Calculations on Se (selenium) [P3121, No. 152] with PBE+D4 yield a volume of the unit cell (3 atoms) of 73.04 Å³.
Calculations on ordered Ti0.75Hf0.25 [P63/mmc, No. 194] with optB88-vdW yield a volume of the unit cell of 146.7 Å³ and a number of atoms in the cell of 8.
Calculations on Sc2PtGa [P4/mmm] with r2SCAN yield a volume of the unit cell of 72.99 Å³, a number of formula units Z of 1 and a volume per atom of 18.25 Å³.
With MACE-MPA-0 (machine-learned potential), we obtain for AlIn2BSb4 [Pmm2, No. 25] a volume of the unit cell of 237.6 Å³ and a number of formula units Z of 1.
With EAM (force field), we obtain for ordered W0.5Mo2.5Al [P-4m2, No. 115] a volume of the unit cell (8 atoms) of 131.8 Å³ and a volume per atom of 16.47 Å³.
With LDA, we obtain for InAl3NP2As [Pm, No. 6] a volume of the unit cell of 148.7 Å³ and a number of formula units Z of 1.
Calculations on GaCa5 [P4/mmm, No. 123] with r2SCAN yield a volume of the unit cell of 218.8 Å³, a number of atoms in the cell of 6 and a volume per atom of 36.47 Å³.
Calculations on Ba (barium) [Fm-3m, No. 225] with PBEsol yield a volume of the unit cell of 232.8 Å³, a number of atoms in the cell of 4 and a volume per atom of 58.20 Å³.
With HSE06, we obtain for perovskite potassium nickel trifluoride a volume of the unit cell (5 atoms) of 65.50 Å³.
With LDA, we obtain for SiGe [Pmm2, No. 25] a volume of the unit cell of 164.8 Å³ and a number of formula units Z of 4.
Calculations on FeVO3 [P-1] with r²SCAN+U yield a volume of the unit cell of 110.7 Å³ and a number of atoms in the cell of 10.
With SevenNet-l3i5 (machine-learned potential), we obtain for ordered Zr0.5Hf0.25Ti0.25O2 [P1, No. 1] a volume of the unit cell (12 atoms) of 140.7 Å³ and a volume per atom of 11.72 Å³.
With PBEsol, we obtain for TaCu2LiSeS3 [Imm2, No. 44] a volume of the unit cell (32 atoms) of 726.8 Å³ and a volume per atom of 22.71 Å³.
Calculations on Mo5V3 [Im-3m, No. 229] with r2SCAN yield a volume of the unit cell of 234.4 Å³ and a number of formula units Z of 2.
Calculations on ordered PbTe0.5S0.5 [R-3m, No. 166] with PBE yield a volume of the unit cell (hexagonal axes, 12 atoms) of 372.0 Å³.
With r2SCAN, we obtain for LaTa2Ru3 [P4/mmm] a volume of the unit cell (Z = 1) of 107.6 Å³.
Calculations on HfNi3 [P63/mmc] with r2SCAN yield a volume of the unit cell (Z = 2) of 100.6 Å³ and a volume per atom of 12.58 Å³.
With r²SCAN+rVV10, we obtain for Y4C5 [Pbam, No. 55] a volume of the unit cell of 287.3 Å³ and a number of atoms in the cell of 18.
With PBEsol, we obtain for LuHf2Zr [P-6m2] a volume of the unit cell of 91.54 Å³, a number of atoms in the cell of 4 and a volume per atom of 22.89 Å³.
With r2SCAN, we obtain for AgPtMg2 [Pmmm, No. 47] a volume of the unit cell (4 atoms) of 67.08 Å³.
Calculations on LuRbSiS4 [Pnma, No. 62] with r²SCAN+rVV10 yield a volume of the unit cell (28 atoms) of 688.5 Å³.
Calculations on Sr2VO3 [P-3m1] with r2SCAN (remark: not the ground state) yield a volume of the unit cell (6 atoms) of 85.45 Å³.
Calculations on ZrNa3F7 [Cm, No. 8] with r2SCAN yield a volume of the unit cell (22 atoms) of 301.2 Å³.
With MACE-MPA-0 (machine-learned potential), we obtain for MnB (manganese monoboride) [I41/amd, No. 141] a volume of the unit cell of 125.1 Å³ and a number of formula units Z of 8.
Calculations on V2Ti2LiO6 [R-3, No. 148] with r2SCAN yield a volume of the unit cell (hexagonal axes, 33 atoms) of 321.8 Å³ and a volume per atom of 9.750 Å³.
Calculations on PtY2Se [P63/mmc, No. 194] with r2SCAN yield a volume of the unit cell of 195.2 Å³ and a number of formula units Z of 2.
Calculations on pyrochlore V2Tm2O7 with HSE06 yield a volume of the unit cell of 963.6 Å³, a number of formula units Z of 8 and a volume per atom of 10.95 Å³.
With HISS, we obtain for Ca3S5O [Imm2, No. 44] a volume of the unit cell of 404.5 Å³ and a number of formula units Z of 2.
Calculations on ZnNi4La [Cmmm, No. 65] with r2SCAN yield a volume of the unit cell of 173.8 Å³ and a number of atoms in the cell of 12.
With SevenNet-l3i5 (machine-learned potential), we obtain for Ga2Ni2YMg [P-3m1, No. 164] a volume of the unit cell of 101.2 Å³ and a number of formula units Z of 1.
Calculations on Sn2Si8GeC [Cm, No. 8] with r2SCAN yield a volume of the unit cell (24 atoms) of 495.5 Å³.
With PET-MAD-S 1.6 (machine-learned potential), we obtain for RuSi [Cmcm] a volume of the unit cell of 116.3 Å³, a number of atoms in the cell of 8 and a volume per atom of 14.54 Å³.